| formula | symmetry | system | theory | remark | result |
|---|---|---|---|---|---|
| MgSc3Se | Cmcm | - | DFT (PBEsol) | doubtful: the average over energy may be far from the value at the Fermi level itself, and can even change the other way | mean density of states in a window of roughly ±0.2 eV centred on E$_{F}$ 0.905 states/eV per atom |
| CrAu3 | Pm-3m | +2% biaxial strain in the (001) plane | r2SCAN meta-GGA | - | mean density of states in a window of roughly ±0.2 eV centred on E$_{F}$ 0.333 states/eV per atom; ⟨v$_{F}$⟩ 6.742 10⁵ m/s; spin polarization around the Fermi energy -13.98 %; maximum atom-resolved spin moment 4.072 μB; orbital moment of the most magnetic element -0.025 μB; average in-plane stress (tensile positive) 1.761 GPa |
| TaIr5 | C2/m | - | r2SCAN+rVV10 | - | mean density of states in a window of roughly ±0.2 eV centred on E$_{F}$ 0.803 states/eV per atom |
| intermetallic LaCoAl$_{5}$ | P4/mmm | at p = 1.5 GPa | r2SCAN meta-GGA | - | mean density of states in a window of roughly ±0.2 eV centred on E$_{F}$ 0.252 states/eV per atom |
| MgSc2Ru | P4/mmm | - | DFT-LDA | - | mean density of states in a window of roughly ±0.2 eV centred on E$_{F}$ 0.561 states/eV per atom; ⟨v$_{F}$⟩ 3.305 10⁵ m/s; polycrystalline shear modulus in the Voigt-Reuss-Hill approximation 39.54 GPa; Young's modulus (Voigt–Reuss–Hill average) 101.5 GPa; elastic modulus C$_{11}$ 193.9 GPa; elastic modulus C$_{12}$ 44.85 GPa |
| ZrZnGe$_{2}$ (zirconium zinc germanide) | P4/nmm | - | DFT-LDA | doubtful | mean density of states in a window of roughly ±0.2 eV centred on E$_{F}$ 0.205 states/eV per atom |
| intermetallic Zr$_{2}$Au$_{4}$Cd$_{3}$ | P-3m1 | - | HSE06 hybrid DFT | - | mean density of states in a window of roughly ±0.2 eV centred on E$_{F}$ 0.341 states/eV per atom |
| ZrRuCoP$_{2}$ (zirconium ruthenium cobalt phosphide) | I-4m2 | - | HISS+SOC | - | mean density of states in a window of roughly ±0.2 eV centred on E$_{F}$ 0.272 states/eV per atom |
| Sc2Au3Ag | P4mm | - | r2SCAN meta-GGA | - | mean density of states in a window of roughly ±0.2 eV centred on E$_{F}$ 0.320 states/eV per atom; polycrystalline shear modulus in the Voigt-Reuss-Hill approximation 50.86 GPa; Young's modulus (Voigt–Reuss–Hill average) 133.9 GPa; elastic modulus C$_{11}$ 153.9 GPa; elastic modulus C$_{12}$ 109.4 GPa; elastic modulus C$_{13}$ 87.33 GPa |
| D03 Fe$_{3}$Ge | - | (110) surface plane, 8.0-Å-thick slab | HSE06 hybrid DFT | - | mean density of states in a window of roughly ±0.2 eV centred on E$_{F}$ 0.244 states/eV per atom; spin polarization around the Fermi energy -9.34 %; maximum atom-resolved spin moment 3.161 μB |
| Pt2Zn2Sn | P-3m1 | - | MS1 | - | mean density of states in a window of roughly ±0.2 eV centred on E$_{F}$ 0.371 states/eV per atom |
| NiAlP (nickel aluminum phosphide) | F-43m | - | HSE06 hybrid DFT | - | mean density of states in a window of roughly ±0.2 eV centred on E$_{F}$ 0.110 states/eV per atom; polycrystalline shear modulus in the Voigt-Reuss-Hill approximation 51.51 GPa; Young's modulus (Voigt–Reuss–Hill average) 139.0 GPa; elastic modulus C$_{11}$ 186.1 GPa; elastic modulus C$_{12}$ 137.8 GPa; elastic modulus C$_{44}$ 85.06 GPa |
| intermetallic Ca$_{3}$Ag$_{2}$Sn | P4/mmm | at the lattice parameters of Ca$_{3}$Ag$_{2}$Ga | revTPSS | - | mean density of states in a window of roughly ±0.2 eV centred on E$_{F}$ 0.502 states/eV per atom |
| FeNiAl2 | P4/mmm | - | SCAN+rVV10 | - | mean density of states in a window of roughly ±0.2 eV centred on E$_{F}$ 0.442 states/eV per atom; ⟨v$_{F}$⟩ 4.026 10⁵ m/s |
| Si$_{2}$CGe | Pmc2$_{1}$ | (100) in-plane biaxial strain of -1% | SCAN | - | mean density of states in a window of roughly ±0.2 eV centred on E$_{F}$ 0.056 states/eV per atom |
| intermetallic VCu$_{7}$ | Fm-3m | - | vdW-DF2 | - | mean density of states in a window of roughly ±0.2 eV centred on E$_{F}$ 0.539 states/eV per atom; spin polarization around the Fermi energy 12.02 %; maximum atom-resolved spin moment 2.340 μB |